First-principles data

Formula	Space group	Case	Functional	Remark	Formation energy [eV/atom]
Au2F8Sb	C2/m, no. 12	2D slab, layer count 1	r²SCAN+D3(BJ)	doubtful: it includes the strain energy of another functional's geometry	-1.6
O7Pb2Si2Zn	P4_2/mnm, no. 136	-	r²SCAN	-	-2.2
Ge13PSi17Zn	P1, no. 1	-	r²SCAN	-	0.0
Ac3O8PmRb4	R-3m, no. 166	-	r²SCAN	-	-2.8
VSi	Pnma	-	r²SCAN	-	-0.4
MgMn2MoO6	Ibca	-	r²SCAN+U	-	-2.2
LuRh	Pm-3m, no. 221	-	r²SCAN	-	-1.0
AuBa4BrI2	P2/m, no. 10	-	r²SCAN+rVV10	-	-1.5
NbNiGe	P63mc	-	HSE06	-	-0.5
Ag3Ca3Pd2	P-62m, no. 189	-	r²SCAN	-	-0.5
BeCdGe2P4	I-4, no. 82	-	r²SCANh	-	-0.2
TaIr	P4/mmm	-	RPA@r²SCAN	-	-0.6
PtV3Zr2	P6_3/mmc, no. 194	-	r²SCAN	-	-0.5
Ba3MoO9Ta2	P-3m1, no. 164	-	r²SCAN+U	-	-3.1
Cu4Ni	C2/m, no. 12	-	rev-vdW-DF2	doubtful: it includes the strain energy of another functional's geometry	0.0
ordered Mg0.5Zn0.5Ag	P4/mmm, no. 123	-	r²SCAN	-	-0.1